Simulation summary

crystal, symmetry, method, result
tetragonal V3TiRh2, No. 99, PBEsol, mean atomic volume 14 A^3/atom
monoclinic Sr2In2Al, No. 12, r2SCAN, In 5s orbital occupancy per atom 1.3; DOS-weighted average of E − EF over occupied In 5s states -5.38 eV; In 5p orbital occupancy per atom 2.7; DOS-weighted average of E − EF over occupied In 5p states -1.69 eV; Al 3p orbital occupancy per atom 2.5; DOS-weighted average of E − EF over occupied Al 3p states -2.33 eV